First-principles data

Zr2Fe3Ga (space group P63/mmc) / PW91 (remark: other calculations of this phase find no net moment) / total magnetic moment: 3.78 μB/formula unit
Hf2ZrN4 (space group I-42d) / r²SCAN / magnetic moment: 0.00 μB/formula unit
NaO<sub>3</sub>Os (space group Im-3) / r²SCAN / total spin moment: 0.00 μB per formula unit
FeSc<sub>6</sub>Zn<sub>5</sub> (space group Immm) / r²SCAN / magnetic moment per formula unit: 0.17 μB